Calculated properties

According to vdW-DF-cx, Mg3Ca in I4/mmm, tetragonal has a volume of the conventional unit cell (16 atoms) of 428.1 Å³.
According to DFT-r2SCAN, YMgZnGa in F-43m, cubic has a conventional cell volume of 319.4 Å³ and a number of formula units Z of 4.
According to DFT-r2SCAN, RbTlPdF3Br in Pm, monoclinic has a cell volume of 156.5 Å³ and a number of atoms in the cell of 7.
According to DFT-r2SCAN, Co6PdNi in P3m1 has a unit cell volume of 90.47 Å³ and a number of formula units Z of 1.
At the PET-OMat-S (machine-learned potential) level, Na4AlInI6 in C2/m, monoclinic shows a unit cell volume of 887.7 Å³ and a number of formula units Z of 2.
According to PET-OMat-S (machine-learned potential), ZrCu2Ga in P63/mmc has a unit cell volume of 123.6 Å³ and a number of atoms in the cell of 8.
At the DFT-r2SCAN level, SrAuAl4 in Cmcm, orthorhombic shows a volume of the conventional unit cell (Z = 4) of 486.2 Å³.
According to MS2, Mo2CrN3 in R32, rhombohedral has a unit cell volume (hexagonal axes) of 337.6 Å³ and a number of formula units Z of 6.